formula & symmetry & functional & result \\
\hline
Ba$_3$GdScS$_6$ & R$\bar{3}$c, #167 & r²SCAN+rVV10 & cell volume V (hexagonal axes) 1749 Å³; number of formula units Z 6 \\
Zr6Cr3IrPt2 & Cmmm & r2SCAN & cell volume V (Z = 2) 426.8 Å³ \\
Pd$_8$Pt$_{11}$Zn$_5$ & P4/mmm, #123 & PBEsol & cell volume V (Z = 1) 347.0 Å³ \\
Zr$_8$Si$_7$Te$_9$ & P$\bar{4}$m2, #115 & r²SCAN+rVV10 & cell volume V 552.7 Å³; number of formula units Z 1 \\